* Y2LaO4 [Cmcm, #63]: SevenNet-0 (machine-learned potential) volume 15.2 Å³ per atom